First-principles data

Q: What does MACE-MPA-0 (machine-learned potential) give for orthorhombic MnCo3B2 (Fmm2)?
A: The cell volume (24 atoms) is 208.3 Å³.

Q: What does DFT-r2SCAN give for orthorhombic CrSn2 (Fddd)?
A: The cell volume V is 1034 Å³ and the number of formula units Z is 16.

Task: estimate the DFT-r2SCAN result for tetragonal NaBaSeF (P4/nmm).
Answer: unit cell volume 194.2 Å³, number of atoms in the cell 8 and volume per atom 24.27 Å³

Task: estimate the optB88-vdW result for B2 FeSi.
Answer: volume of the conventional unit cell (2 atoms) 21.41 Å³

Q: What does MS-B86bl give for stannite-type Cu2CdSnSe4?
A: The conventional cell volume (16 atoms) is 399.0 Å³.

Q: What does HSEsol give for tetragonal Rb8Na16TaSb7Se32 (I-42m)?
A: The cell volume V (128 atoms) is 4012 Å³.

Task: estimate the rVV10 result for cubic AgOsCa2O6 (Fm-3m).
Answer: unit-cell volume 555.6 Å³ and number of atoms in the cell 40

Q: What does DFT-r2SCAN give for tetragonal AgAuZnSiTe4 (I-4)?
A: The cell volume (16 atoms) is 472.8 Å³.

Q: What does DFT (LDA) give for cubic La3Ge (Pm-3m)?
A: The unit-cell volume (Z = 1) is 107.4 Å³.

Task: estimate the DFT-r2SCAN result for tetragonal Ir5PtBe3 (I4mm).
Answer: volume of the unit cell 216.2 Å³ and number of atoms in the cell 18

Q: What does DFT (LDA) give for orthorhombic Zn2ZrO4 (Imma)?
A: The volume of the unit cell (28 atoms) is 320.3 Å³.

Task: estimate the DFT-r2SCAN result for tetragonal NaBO2 (I-42d).
Answer: volume of the conventional unit cell 134.9 Å³ and number of formula units Z 4

Task: estimate the DFT-r2SCAN result for Au4In3Sn5 (P21).
Answer: cell volume (Z = 2) 589.0 Å³

Q: What does DFT-PBEsol give for hexagonal Zr4InAl (P-6m2)?
A: The volume of the conventional unit cell is 124.9 Å³ and the number of formula units Z is 1.

Task: estimate the DFT-r2SCAN result for hexagonal SiO2 (P-62c).
Answer: unit cell volume 338.2 Å³ and number of formula units Z 6

Task: estimate the PET-OMat-S (machine-learned potential) result for Sc2Pt4AlSi (Amm2).
Answer: unit cell volume 262.8 Å³, number of atoms in the cell 16 and volume per atom 16.43 Å³

Task: estimate the PBE+D3(BJ) result for trigonal In3B5N8 (P3m1).
Answer: unit cell volume 182.8 Å³ and number of formula units Z 1

Q: What does DFT (LDA) give for SnI2 (P3m1)?
A: The unit cell volume is 339.0 Å³ and the number of atoms in the cell is 9.

Task: estimate the rSCAN result for diamond-cubic Ge.
Answer: conventional cell volume (8 atoms) 184.0 Å³

Q: What does PET-OMat-S (machine-learned potential) give for orthorhombic Ti4Ru3Cu (Pmmm)?
A: The unit cell volume is 116.8 Å³, the number of atoms in the cell is 8 and the volume per atom is 14.60 Å³.

Q: What does DFT-PBEsol give for ZrHf2Se (Cmcm)?
A: The volume of the conventional unit cell is 314.5 Å³ and the number of formula units Z is 4.

Task: estimate the DFT-r2SCAN result for tetragonal CsKCu2C4 (P4/mmm).
Answer: cell volume 414.1 Å³ and number of formula units Z 2

Task: estimate the DFT-PBE result for tetragonal ZrTiS4 (P-4m2).
Answer: unit cell volume 117.6 Å³ and number of formula units Z 1

Q: What does PET-MAD-S 1.6 (machine-learned potential) give for tetragonal BiTaO4 (I41/amd)?
A: The cell volume is 375.5 Å³, the number of formula units Z is 4 and the volume per atom is 15.65 Å³.

Task: estimate the DFT-PBE result for monoclinic PtPdMg2 (C2/m).
Answer: conventional cell volume 133.1 Å³ and number of formula units Z 2

Task: estimate the DFT-r2SCAN result for monoclinic Cu4Sn3SiP8 (C2).
Answer: unit cell volume 644.1 Å³, number of atoms in the cell 32 and volume per atom 20.13 Å³

Q: What does DFT-PBEsol give for hexagonal ScZr3In3 (P63/m)?
A: The unit-cell volume (14 atoms) is 307.9 Å³ and the volume per atom is 21.99 Å³.

Q: What does PET-OMat-S+D3(BJ) (machine-learned potential) give for Td-WSe2?
A: The conventional cell volume (12 atoms) is 245.3 Å³.

Task: estimate the r2SCAN+rVV10 result for monoclinic Ba2VN3 (Cc).
Answer: unit cell volume 433.9 Å³ and number of atoms in the cell 24

Task: estimate the r2SCAN+U result for BaNi2Cl6 (P-1).
Answer: conventional cell volume (Z = 2) 474.1 Å³ and volume per atom 26.34 Å³

Q: What does SevenNet-l3i5 (machine-learned potential) give for Li5H4F (R-3m)?
A: The unit-cell volume (hexagonal axes, 30 atoms) is 245.4 Å³ and the volume per atom is 8.181 Å³.

Q: What does MS-B86bl give for triclinic Sr2LaRuO6 (P-1) (remark: not the ground state)?
A: The unit cell volume (10 atoms) is 150.8 Å³ and the volume per atom is 15.08 Å³.